DFT results

- NaVSe2 in R-3m, No. 166: r²SCAN NN V–Se separation 2.60 angstrom, NN Na–Se separation 2.95 angstrom
- HgH2P4O12 in P21/c, No. 14: r²SCAN NN H–O separation 1.03 angstrom, NN P–O separation 1.47 angstrom, NN Hg–O separation 2.27 angstrom